DFT results

DFT (r2SCAN) run on Fe3NiIr2 (Cmmm) finished: log moment slope with log volume = 0.67, hydrostatic bulk modulus = 225 GPa
DFT (r2SCAN) run on CuMgP4O12 (C2/c) finished: rms displacement at 298 K (Cu, a) = 0.078 Å, rms displacement at 298 K (Cu, b) = 0.081 Å, rms displacement at 298 K (Cu, c) = 0.082 Å, rms displacement at 298 K (Mg, a) = 0.080 Å, rms displacement at 298 K (Mg, b) = 0.078 Å, rms displacement at 298 K (Mg, c) = 0.088 Å